RbB4N4 [P-6m2], wavelength: 1550, thickness: 10
functional: DFT-r2SCAN
contrast of the reflectance between polarisations at 1550 nm: 78 points

Mg2AlO2(BO3) [Pbam]
functional: DFT-r2SCAN
mean on site force constant (Mg): 210 N/m
mean on site force constant (Al): 295 N/m
mean on site force constant (B): 639 N/m
mean on site force constant (O): 317 N/m